Calculated properties

formula	symmetry	theory	formation energy from the elements [eV per atom]
Ba3Pd4In7	C2/m	DFT (r2SCAN)	-0.62